DFT results

chalcopyrite CdSnP2 in I-42d by r2SCAN -> magnetic moment per formula unit 0.00 μB
CuAs2O6 in P-1 by rev-vdW-DF2 (remark: another spin order may be lower) -> net magnetic moment 1.00 μB/formula unit
LaFeGa2O6 in I-42m by PBE (remark: another spin order may be lower) -> magnetic moment per formula unit 5.0 μB
NaVO(AsO4) in P21/c by r2SCAN -> magnetic moment per formula unit 0.00 μB
Cs2HgCl4 in P2_1/c by r2SCAN -> total magnetic moment per formula unit 0.00 μ_B
Li3Ge in C2/m by PBE -> magnetic moment per formula unit 0.00 μB
Ag4NiTe4 in P2_1/c by r2SCAN+rVV10 -> total spin moment 0.00 μB per formula unit
CsCuMgS2 in I-4m2 by HSE06 -> total magnetic moment per formula unit 0.00 μ_B
K2HgSnAs2 in Ibam by HSEsol -> net moment 0.00 μB/formula unit
BaBe(PO4)F in Cc by r2SCAN0 -> magnetic moment 0.00 μB per formula unit
FeIr4In3 in P4/mmm by r2SCAN (remark: another spin order may be lower) -> total magnetic moment 4.41 μB per formula unit
Ba5Nb2O9 in I4/mmm by r2SCAN -> magnetic moment per formula unit 0.00 μB
LiNdO2 in P4/mmm by r2SCAN (remark: 4f moments left out) -> magnetic moment per formula unit 0.00 μB
TiNb2B4 in Immm by PBEsol -> net moment 0.00 μB/formula unit
HoBi2O4Cl in P4/mmm by LDA+U+SOC (remark: other calculations of this phase find no net moment) -> net magnetic moment 3.85 μB/formula unit
KNaNiF4 in Fmm2 by PBE -> total magnetic moment per formula unit 0.00 μB
half-Heusler LaPdBi by r2SCAN+rVV10 -> total magnetic moment 0.00 μB per formula unit
SrInN in P4/nmm by r2SCAN+rVV10 -> total spin moment per formula unit 0.00 μB
C6H23N3NiO7Se in P-1 by r2SCAN+rVV10 (remark: another spin order may be lower) -> total spin moment 2.00 μB per formula unit
LiTi5O4 in P6_3/mmc by r2SCAN+rVV10 -> magnetic moment 0.00 μB per formula unit
B1 TiC by r2SCAN -> net moment 0.00 μB/formula unit
alpha-Zn2V2O7 in C2/c by r2SCAN+rVV10 -> net magnetic moment 0.00 μB/formula unit
K3Bi2I6Br3 in P-3m1 by r2SCAN+rVV10 -> magnetic moment 0.00 μB/formula unit
PbIn32Sn8S31 in R3 by HSEsol -> magnetic moment 0.00 μB/formula unit